* As3 Li5 Mg1 Zn1 (space group P3m1, trigonal): DD-RSH-CAM with spin-orbit coupling theoretical excess of the least direct gap over the band gap by DD-RSH-CAM 0.00 eV
* Cd2 Te3 Zn1 (space group Imm2, orthorhombic): DD-RSH-CAM with spin-orbit coupling theoretical excess of the least direct gap over the band gap by DD-RSH-CAM 0.00 eV
* Ba2 La2 Se5 (space group Cmce, orthorhombic): DD-RSH-CAM with spin-orbit coupling theoretical excess of the least direct gap over the band gap by DD-RSH-CAM 0.03 eV
* Al2 Cu1 N4 P1 (space group I-42m, tetragonal): DD-RSH-CAM with spin-orbit coupling theoretical excess of the least direct gap over the band gap by DD-RSH-CAM 1.12 eV
* Ga1 O3 Sc1 (space group P63cm, hexagonal): DD-RSH-CAM with spin-orbit coupling theoretical excess of the least direct gap over the band gap by DD-RSH-CAM 0.15 eV